Computed values

Q: What does r²SCAN+rVV10 give for the hexagonal La(0001)/trigonal SrZn2P2(0001) interface (remark: this method failed a lab check: work of separation)?
A: The interfacial work of separation is 2.05 J m⁻².

Task: estimate the DD-RSH-CAM result for interstitial Zn in monoclinic ZrO2 (space group P21/c) (remark: further charges may be stable).
Answer: charge-state transition level (2+/0) referenced to the VBM 4.93 eV and charge-state transition level (2+/0) under the CBM 1.34 eV

Task: estimate the r2SCAN result for AgAu2Zn6 (space group C2/m) (remark: elastically unstable).
Answer: 11 component of the elastic stiffness tensor in Voigt notation 172 GPa, 12 component of the elastic stiffness tensor in Voigt notation 95.7 GPa, 13 component of the elastic stiffness tensor in Voigt notation 74.2 GPa, 22 component of the elastic stiffness tensor in Voigt notation 135 GPa, 23 component of the elastic stiffness tensor in Voigt notation 84.3 GPa and 33 component of the elastic stiffness tensor in Voigt notation 184 GPa

Task: estimate the r2SCAN result for Mo3 N2 (space group R-3c, No. 167).
Answer: formation energy -0.34 eV/atom

Task: estimate the LDA result for As1 Ba1 O6 Sr1 Y1 (space group F-43m, No. 216).
Answer: cell volume per atom 12.9 Å³/atom

Task: estimate the PBEsol result for MgCoGe (space group P4/nmm).
Answer: formation energy -0.33 eV/atom

Task: estimate the r2SCAN result for a neutral La vacancy in LaBiSe (space group P4/nmm).
Answer: total magnetic moment difference (cell with one vacancy minus perfect cell) 0.00 μ_B

Task: estimate the r²SCAN+rVV10 result for C2H7CuNO6P2 (space group P2_1/c, No. 14).
Answer: energy above the ground-state hull 134 meV per atom, cohesive energy Ec 4.45 eV/atom and D_calc 2.53 g/cm³

Task: estimate the HSE06 + spin-orbit coupling result for holes in R-Nb2O5 (space group C2/m).
Answer: thermopower at 900 K for a doping level of 1e+18 cm⁻³ 823 μV/K, thermopower at 900 K for a doping level of 1e+19 cm⁻³ 624 μV/K, thermopower at 900 K for a doping level of 1e+20 cm⁻³ 427 μV/K and thermopower at 900 K for a doping level of 1e+21 cm⁻³ 235 μV/K

Task: estimate the r2SCAN result for B1 Co1 Mo1 (space group Pnma, No. 62).
Answer: ρ(300 K) 40.4 μΩ-cm

Q: What does r²SCANh, of the electrons alone, at long wavelengths give for Ag1 Ga2 Na1 O4 (space group P-3m1, No. 164)?
A: The birefringence is 0.193 and the real part of the refractive index is 2.044.

Q: What does HSE06 give for the (010) face of Ba1 F4 Fe1 (space group Cmc2_1, No. 36) (outermost layer F, subsurface F and Ba, from the bulk band edges)?
A: The surface electron affinity is 1.35 eV.

Task: estimate the HSE06 result for N_{S} in B1 Cu1 S2 (space group I-42d, No. 122) (remark: further charges may be stable).
Answer: acceptor ionization energy (0/1−) 0.34 eV and charge-state transition level (0/1−) under the CBM 2.42 eV

Task: estimate the r²SCAN+U result for F6 Mn1 Pb1 (space group Fm-3m, No. 225).
Answer: total magnetic moment per atom 0.00 Bohr magnetons per atom

Q: What does BEEF-vdW give for Cd1 Mg1 S4 Zn2 (space group Cm, No. 8)?
A: The hole conductivity effective mass (directional harmonic mean) is 0.473 m₀ and the ΔH_mix relative to CdZnS2 (Cm) and MgZnS2 (Cm) is 1.857 meV per atom.

Q: What does r²SCAN+U give for Cr(PO4)F (space group C2/c)?
A: The average on-site harmonic force constant for chromium is 427 N/m, the average on-site harmonic force constant for phosphorus is 841 N/m, the average on-site harmonic force constant for oxygen is 329 N/m and the average on-site harmonic force constant for fluorine is 155 N/m.

Q: What does r2SCAN give for Cr1 Si2 Ta1 (space group Pbam, No. 55)?
A: The Bader partial charge averaged over Ta sites is 1.10 e, the Bader partial charge averaged over Cr sites is 0.30 e and the Bader partial charge averaged over Si sites is -0.70 e.

Q: What does r2SCAN give for Hf2 P2 Sc1 (space group P4/mbm, No. 127) (remark: metallic, and in good metals electrons carry most of the heat)?
A: The B/G is 1.43, the longitudinal speed of sound is 5.47 km/s, the transverse sound velocity is 3.29 km/s, the vm is 3.64 km/s, the Debye temperature θD is 419 K and the glass limit of κ_lat is 1.0 W/m·K.

Q: What does r2SCAN give for B1 La2 Pt4 (space group P2_1/m, No. 11)?
A: The L* is 75, the color coordinate a* is 2, the colour coordinate b* is 1 and the CIELAB chroma C* is 3.

Task: estimate the r2SCAN result for LaIrZn2 (space group Cmcm).
Answer: N(EF) with SOC 0.54 per eV per atom and atomisation energy per atom including spin-orbit effects 3.84 eV/atom

Task: estimate the r2SCAN result for As1 Pd2 Sb1 Sr1 (space group I4/mmm, No. 139).
Answer: shear modulus μ 31.0 GPa, Young's modulus E 83.2 GPa, Poisson's ratio σ 0.34, D_calc 7.54 g/cm³, bulk modulus B 86.5 GPa and AU 0.14

Q: What does r2SCAN give for Al2 Ni1 Zn1 (space group Fm-3m, No. 225)?
A: The total magnetic moment per atom is 0.00 Bohr magnetons per atom.

Task: estimate the r2SCAN result for Ca2 F8 Pb1 (space group C2/m, No. 12).
Answer: nearest-neighbour bond length d(Pb–F) 2.03 Å and nearest-neighbour bond length d(Ca–F) 2.25 Å

Q: What does r²SCAN+rVV10 give for C2H9N4O5P (space group P-1, No. 2)?
A: The E(VB) − E(VB−1) is 0.12 eV.